YCu2ScO4 [R-3m] by HSE06 -> theoretical minimum direct energy gap 3.78 eV
Sc2MgInC [P4/mmm] by r2SCAN -> unscreened Drude plasma energy 4.05 eV, smallest eigenvalue of the unscreened plasma frequency tensor 3.91 eV, lowest plasmon energy ħω_pl 12.93 eV, solar absorptance of an opaque sample 50 %, fraction of daylight transmitted by a 10-nm-thick film 37 %, hyperbolic bandwidth 0.00 eV
trigonal NaInNpBr6 [P-31c, no. 163] by r²SCAN+rVV10 (remark: has imaginary modes) -> phonon ω_min (imaginary modes negative) -9 cm^-1, phonon cut-off frequency ν_max 205 cm^-1, frequency of the uppermost LO branch as q → 0 205 cm^-1
orthorhombic HfNiSi [Pnma, no. 62] by r2SCAN -> mean coefficient of linear thermal expansion at 100 K 4.6 ×10⁻⁶ K⁻¹, mean coefficient of linear thermal expansion at 200 K 7.3 ×10⁻⁶ K⁻¹, mean coefficient of linear thermal expansion at 300 K 8.2 ×10⁻⁶ K⁻¹, mean coefficient of linear thermal expansion at 400 K 8.6 ×10⁻⁶ K⁻¹, mean coefficient of linear thermal expansion at 500 K 8.8 ×10⁻⁶ K⁻¹, mean coefficient of linear thermal expansion at 700 K 9.0 ×10⁻⁶ K⁻¹
Fe3P [I-4] by RPBE -> elastic constant C33 260 GPa, elastic constant C44 79.0 GPa, elastic constant C66 89.2 GPa
CuPdAu2Ni2Sn4 [P3m1], 2 + 2 superlattice by optPBE-vdW -> density of states N(E) averaged over approximately E_F ± 0.4 eV 0.369 states/eV per atom
tetragonal Sc3SiC [P4/mbm, no. 127] by r2SCAN -> elastic shear modulus 88 GPa, modulus of elasticity in tension 210 GPa
Pt2ZrIn [Fm-3m] by r2SCAN (remark: has imaginary modes) -> phonon ω_min (imaginary modes negative) -38 cm^-1, phonon cut-off frequency ν_max 194 cm^-1
monoclinic ZnBe2F6 [C2/c, no. 15] by HSE06 -> theoretical electronic band gap 8.53 eV
Zr2CoRu [Fm-3m] by r2SCAN -> heat of formation -0.49 eV/atom
tetragonal SrLaTi2O6 [I-42m, no. 121] by r²SCAN+U -> real permittivity ε′ at 633 nm 3.0, absorptive part ε_2 of the complex permittivity for 633 nm light 0.69
Fm-3m Cu(100) on Fm-3m MgSe(100) by r²SCAN+rVV10 -> shortest interfacial contact distance 2.48 angstrom, interfacial dipole shift 1.10 eV